Calculated properties

magnesium mercury cadmium telluride (MgHg₂Cd₂Te₅) (No. 119), electrons as charge carriers
functional: r2SCAN + SOC
remark: The undoped crystal's own electrons and holes change the coefficient by 10 μV/K or more up to 10¹⁸ per cm³ at 900 K, and the second set's often at heavier doping and lower temperature too. Those values hang on the gap, and on giving electrons and holes the same relaxation time. r2SCAN usually makes a gap too narrow. HSE06 gives these bands a gap of 0.77 eV
thermoelectric power (TEP) at 600 K with doping of 1e+18 per cubic centimetre: -256 μV/K
thermoelectric power (TEP) at 600 K with doping of 1e+19 per cubic centimetre: -107 μV/K

rubidium beryllium titanium selenide (Rb₂BeTiSe₄) (No. 70)
functional: r2SCAN+rVV10 shifted to the HSE06 gap
n (E ∥ a, λ = 589 nm): 2.50
refractive index along the b axis at 589 nm: 2.24
n (E ∥ c, λ = 589 nm): 2.21

Fe (iron) (No. 194)
functional: r²SCAN
magnetic polarization J: 2.70 T
DOS spin polarization at E_F: -64 %
measured: Fe (Im-3m): saturation magnetisation 2.15 T (0.01% C)

SrFeSn₃ intermetallic (No. 107)
functional: r²SCAN
450 nm reflectance: 55 %
550 nm reflectance: 57 %
633 nm reflectance: 56 %
650 nm reflectance: 55 %